V5Ta (P-62m) | r2SCAN-L | calculated electronic band gap: 0.00 eV
Ga4AlN4P (R3m) | DFT (r2SCAN) | V/N: 12.8 Å³ per atom